Simulation summary

- CuNi4La2B4 in C2/m, No. 12: r²SCAN plasma energy in r2SCAN 2.32 eV, resistivity at 300 K of a square wire 8 nm wide in r2SCAN 100.0 μΩ cm, phonon-limited resistivity at 77 K by Ziman's formula in r2SCAN 12.98 μΩ cm, Drude lifetime of the electrons at 300 K in r2SCAN 10.5 fs, rise of the phonon-limited resistivity with temperature at 300 K in r2SCAN 0.390 % per K, ratio of the highest to the lowest resistivity by direction 1.56